formula, symmetry, functional, result
Rb2PdTeO5, Imma, DFT-r2SCAN, conventional cell volume (Z = 4) 556.6 Å³
W2Ti2Ge3Si5, P4mm, DFT-r2SCAN, conventional cell volume 171.9 Å³; number of atoms in the cell 12; volume per atom 14.32 Å³
Ti4AlAsN2, P-6m2, DFT-HSE06, conventional cell volume 102.3 Å³; number of formula units Z 1
tetragonal SrInBi2, "P4/nmm, #129", r2SCAN+rVV10, conventional cell volume 254.2 Å³; number of atoms in the cell 8
rhombohedral Rb4HgSb2, "R-3m, #166", DFT-r2SCAN, conventional cell volume (hexagonal axes) 1043 Å³; number of atoms in the cell 21
monoclinic Sr2BeBr6, "C2, #5", r2SCAN+rVV10, conventional cell volume (18 atoms) 544.5 Å³
BaMg6Ag4, P-6m2, PET-OMAD-S (machine-learned potential), conventional cell volume 244.4 Å³; number of formula units Z 1
tetragonal lanthanum phosphate, "I4_1/a, #88", DFT-r2SCAN, conventional cell volume 295.6 Å³; number of atoms in the cell 24
monoclinic AgMg2InS4, "Cm, #8", DFT-r2SCAN, conventional cell volume 377.4 Å³; number of atoms in the cell 16
Ti2C, R-3m, MS0, "conventional cell volume (hexagonal axes, 9 atoms) 118.5 Å³; volume per atom 13.16 Å³"
orthorhombic Mg3Al5, "Amm2, #38", DFT-PBEsol, conventional cell volume 291.1 Å³; number of atoms in the cell 16; volume per atom 18.20 Å³
HoCu3I6, Pmn21, DFT-r2SCAN, conventional cell volume 684.0 Å³; number of formula units Z 2
Sb2Ga2PAs3, R3m, SevenNet-0 (machine-learned potential), conventional cell volume (hexagonal axes) 670.7 Å³; number of formula units Z 3
cubic Rb3NbS4, "I-43m, #217", r2SCAN+D3, conventional cell volume (Z = 2) 508.0 Å³
tetragonal CsMg4SbBi2, "P4/mmm, #123", DFT-PBEsol, conventional cell volume 257.3 Å³; number of atoms in the cell 8; volume per atom 32.16 Å³
BaSrIrO4, Cmmm, DFT-r2SCAN, conventional cell volume (28 atoms) 411.9 Å³
HfZrPd4In2, P-6m2, PET-MAD-S 1.6 (machine-learned potential), conventional cell volume (8 atoms) 146.7 Å³
monoclinic Co2PdPtMn8, "C2/m, #12", MACE-MPA-0 (machine-learned potential), conventional cell volume (Z = 2) 303.0 Å³
A15 V3Au, Pm-3n, DFT-r2SCAN, conventional cell volume (8 atoms) 116.5 Å³
monoclinic Cu2Ni2Zn4SiGe, "P2/m, #10", MACE-MPA-0 (machine-learned potential), conventional cell volume 141.9 Å³; number of formula units Z 1; volume per atom 14.19 Å³
monoclinic BeHgZn2S3Se, "Cm, #8", DFT-PBEsol, conventional cell volume 320.4 Å³; number of formula units Z 2
monoclinic Mo4SnSTe9, "Cm, #8", rVV10, conventional cell volume (30 atoms) 827.5 Å³
orthorhombic Sr2Al3, "Fdd2, #43", DFT-r2SCAN, conventional cell volume 1118 Å³; number of formula units Z 8
tetragonal YbRu2P2, "I4/mmm, #139", DFT-r2SCAN, conventional cell volume 155.6 Å³; number of atoms in the cell 10; volume per atom 15.56 Å³
orthorhombic CuAlF4, "Cmmm, #65", DFT-PBE, conventional cell volume 160.8 Å³; number of formula units Z 2
tetragonal CdAg, "P4/nmm, #129", DFT (LDA), conventional cell volume 70.85 Å³; number of atoms in the cell 4
Ag, Fm-3m, DFT-PBEsol, conventional cell volume (4 atoms) 66.56 Å³
rhombohedral ScAlBi2, "R-3m, #166", DFT-PBE, "conventional cell volume (hexagonal axes, 12 atoms) 325.1 Å³; volume per atom 27.09 Å³"
monoclinic potassium aluminate, "C2, #5", DFT-PBEsol, conventional cell volume (Z = 4) 305.5 Å³
Mn3ZnN antiperovskite, -, DFT-r2SCAN, conventional cell volume 61.55 Å³; number of formula units Z 1
rhombohedral BiInS3, "R3c, #161", PET-OMAD-S (machine-learned potential), "conventional cell volume (hexagonal axes, Z = 6) 732.4 Å³"
orthorhombic Ti2PtPdSi2, "Pmn2_1, #31", DFT-PBE, conventional cell volume (12 atoms) 179.4 Å³